Computed values

Task: estimate the r²SCAN+rVV10 result for monoclinic C₇H₇MgNO₆ (C2/c).
Answer: energy above hull (E_hull) 145 meV atom⁻¹, cohesive energy Ec 5.12 eV per atom and mass density 1.87 g/cm^3